Calculated properties

At the r²SCAN level, the XPS Zn 2p signal of BaZn2Si2O7 (Cmcm) (reference: zinc, in space group 194) shows a binding energy below the valence band edge of 1019.75 eV, a core-level binding energy shift of -2.05 eV, an initial-state contribution to the core-level shift of -4.63 eV and a screening contribution to the core-level shift of 2.58 eV.

At the r²SCAN level, the (113) surface of ScZrPd6 (P4/mmm) shows a work function φ of 4.3 eV.

According to r2SCAN with HSE06 band edges, the YS/β-Ga2O3(001) interface (remark: this method failed its lab check) has an n-SBH of -0.21 eV and a p-SBH of 4.40 eV.

According to HSE06, P replacing O (PO) in a-Ta2O5 (remark: this method failed its lab check; a learned potential made the glass) has a site-to-site spread (1σ) of the (+1/0) transition level above the valence band maximum of 0.39 eV, a site-to-site spread (1σ) of the (0/-1) transition level above the valence band maximum of 0.33 eV and a site-to-site spread (1σ) of the (+1/-1) transition level above the valence band maximum of 0.34 eV.